When La12RuIr6 (R-3) is calculated with r2SCAN, the field gradient Vzz (Ru) is -5.97 ×10²¹ V/m², the field gradient's asymmetry (Ru) is 0.00, the quadrupole coupling size (Ru) is 66.4 MHz and the highest NQR line (Ru) is 19.9 MHz.
We ran r2SCAN on Hf3ZrMn2 (P4/mmm) and found that its field gradient Vzz (Zr) is -4.96 ×10²¹ V/m², its field gradient's asymmetry (Zr) is 0.00, its quadrupole coupling size (Zr) is 21.1 MHz, its highest NQR line (Zr) is 6.33 MHz, its field gradient Vzz (Mn) is -1.54 ×10²¹ V/m² and its field gradient's asymmetry (Mn) is 0.00.
When Sr2Cu3GaSn4 (P-4m2) is calculated with r2SCAN, the field gradient Vzz (Sr) is 2.51 ×10²¹ V/m², the field gradient's asymmetry (Sr) is 0.74, the quadrupole coupling size (Sr) is 18.5 MHz, the highest NQR line (Sr) is 2.94 MHz, the field gradient Vzz (Ga) is -4.08 ×10²¹ V/m² and the field gradient's asymmetry (Ga) is 0.00.
When Ba₃Si₆O₁₂N₂ (P3̄) is calculated with r2SCAN, the field gradient Vzz (Si) is -3.53 ×10²¹ V/m², the field gradient's asymmetry (Si) is 0.61, the field gradient Vzz (N) is -3.28 ×10²¹ V/m², the field gradient's asymmetry (N) is 0.00, the quadrupole coupling size (N) is 1.62 MHz and the highest NQR line (N) is 1.22 MHz.
We ran r2SCAN on Pt₅Ca (P6/mmm) and found that its field gradient Vzz (Ca) is 3.25 ×10²¹ V/m², its field gradient's asymmetry (Ca) is 0.00, its quadrupole coupling size (Ca) is 3.20 MHz and its highest NQR line (Ca) is 0.686 MHz.
We ran r2SCAN on RhNb₄ (R3̄m) and found that its field gradient Vzz (Rh) is 2.90 ×10²¹ V/m² and its field gradient's asymmetry (Rh) is 0.00.
We ran r2SCAN on Ga₂In₂Zn (R3̄m) and found that its field gradient Vzz (Zn) is -3.21 ×10²¹ V/m², its field gradient's asymmetry (Zn) is 0.00, its quadrupole coupling size (Zn) is 9.46 MHz, its highest NQR line (Zn) is 2.84 MHz, its field gradient Vzz (Ga) is -4.32 ×10²¹ V/m² and its field gradient's asymmetry (Ga) is 0.00.
We ran r2SCAN on VSbSe₄O₁₂ (P2₁/c) and found that its field gradient Vzz (V) is 7.67 ×10²¹ V/m², its field gradient's asymmetry (V) is 0.34, its quadrupole coupling size (V) is 9.65 MHz, its highest NQR line (V) is 2.04 MHz, its field gradient Vzz (Sb) is -5.07 ×10²¹ V/m² and its field gradient's asymmetry (Sb) is 0.30.